* a-La0.7Hf0.3Ox: r2SCAN+rVV10 (remark: a learned potential made the glass) average Born dynamical charge of hafnium 4.74 e, average Born dynamical charge of lanthanum 4.12 e, average Born dynamical charge of oxygen -2.61 e